Compound; Symmetry; Functional; Field gradient Vzz (Ti) [×10²¹ V/m²]; Field gradient's asymmetry (Ti); Quadrupole coupling size (Ti) [MHz]; Highest NQR line (Ti) [MHz]; Field gradient Vzz (Mo) [×10²¹ V/m²]; Field gradient's asymmetry (Mo)
Mo1 Si4 Ti1; C2/m, no. 12; r2SCAN; 2.23; 0.35; 13.3; 2.82; -2.63; 0.82